Computed values

Formula	Symmetry	Functional	Result
MnCs3O4	Imm2	r²SCAN+U	unit cell volume 375.2 Å³; number of atoms in the cell 16
NiIn2Co5	R3m	r2SCAN meta-GGA	unit-cell volume (hexagonal axes) 327.1 Å³; number of atoms in the cell 24
TiGa31Sb24As8	P1	r²SCAN+rVV10	unit cell volume (Z = 1) 1725 Å³
CuCoVY	Amm2	DFT (PBE)	unit cell volume 138.2 Å³; number of formula units Z 2